Simulation summary

chalcopyrite CuGaTe2 [I-42d], Ga-on-Te antisite defect / r2SCAN+rVV10 with HSE06 band edges / photoluminescence linewidth at room temperature for recombination of a valence-band hole with the defect in charge state -2: 0.18 eV